Calculations on tetragonal Au$_4$Ti in No. 87 with BEEF-vdW yield a cell volume V (Z = 2) of 178.1 Å³ and a volume per atom of 17.81 Å³.
Calculations on cubic PdCo$_3$N in No. 221 with BEEF-vdW yield a cell volume V of 55.73 Å³ and a number of atoms in the cell of 5.
Calculations on orthorhombic CuY in No. 63 with DFT-r2SCAN yield a cell volume V of 172.3 Å³ and a number of formula units Z of 4.
Calculations on monoclinic ordered InSe$_{0.25}$S$_{0.75}$ in No. 6 with DFT-PBEsol yield a cell volume V (8 atoms) of 189.8 Å³.
Calculations on tetragonal SnZrPb$_2$O$_6$ in No. 99 with DFT (LDA) yield a cell volume V (10 atoms) of 137.3 Å³.
Calculations on CsKPdH2 in I4mm with DFT-HSE06 yield a cell volume V (Z = 2) of 254.2 Å³.
Calculations on orthorhombic In$_2$CoY in No. 63 with DFT-PBEsol yield a cell volume V of 318.6 Å³, a number of formula units Z of 4 and a volume per atom of 19.91 Å³.
With r²SCAN+D3(BJ), we obtain for orthorhombic PtPO$_2$F$_6$ in No. 65 a cell volume V of 253.9 Å³ and a number of formula units Z of 2.
Calculations on L21 InMnNi$_2$ with HSE06+D3 (remark: D3 may have made this false) yield a cell volume V (16 atoms) of 219.5 Å³.
With DFT-r2SCAN, we obtain for orthorhombic Mn$_4$CeLi in No. 22 a cell volume V of 464.6 Å³, a number of atoms in the cell of 24 and a volume per atom of 19.36 Å³.
With DFT-PBEsol, we obtain for orthorhombic Al$_4$Ba in No. 69 a cell volume V of 458.8 Å³ and a number of formula units Z of 4.
With DFT-r2SCAN, we obtain for TaSiC2 in P-4m2 a cell volume V of 49.36 Å³ and a number of atoms in the cell of 4.
Calculations on α-lanthanum sulfide with DFT-PBE yield a cell volume V (20 atoms) of 504.4 Å³.
Calculations on hexagonal lead sulfide in No. 194 with DFT-PBEsol yield a cell volume V (4 atoms) of 103.7 Å³ and a volume per atom of 25.93 Å³.
With PET-MAD-S 1.6 (machine-learned potential), we obtain for monoclinic Y$_{12}$SiGeTe$_6$Se$_4$ in No. 12 a cell volume V (48 atoms) of 1292 Å³.
Calculations on TaV26N27 in P-6m2 with DFT-r2SCAN yield a cell volume V (Z = 1) of 463.9 Å³.
With PET-MAD-S 1.6 (machine-learned potential), we obtain for tetragonal ZnAg$_3$Y$_4$ in No. 123 a cell volume V of 189.1 Å³, a number of formula units Z of 1 and a volume per atom of 23.63 Å³.
With DFT-r2SCAN, we obtain for monoclinic Ni$_5$Ba$_2$Ge$_4$ in No. 12 a cell volume V of 421.0 Å³ and a number of atoms in the cell of 22.
Calculations on Ga4Fe4N in I4/mmm with DFT-PBEsol yield a cell volume V of 211.4 Å³ and a number of atoms in the cell of 18.
Calculations on NaCl-type zirconium monoarsenide with r²SCAN+rVV10 yield a cell volume V (8 atoms) of 161.3 Å³.
With DFT-r2SCAN, we obtain for cubic In$_3$Np in No. 221 a cell volume V (4 atoms) of 99.15 Å³.
Calculations on monoclinic Li$_2$ThSr$_2$S$_5$ in No. 12 with DFT-HSE06 yield a cell volume V (20 atoms) of 463.6 Å³.
With DFT-r2SCAN, we obtain for triclinic NbZrSi$_2$ in No. 2 a cell volume V (40 atoms) of 665.6 Å³.
With r²SCAN+rVV10, we obtain for RbLi6Te in P4/mmm a cell volume V (8 atoms) of 246.2 Å³ and a volume per atom of 30.77 Å³.